First-principles data

* Ta2O5 in C2/m, Zr on Ta's site: the study of a defect (r2SCAN, against HSE06's band edges, with one trapped carrier's self-interaction removed) dopant defect formation energy with E$_F$ at the centre of the gap 0.30 eV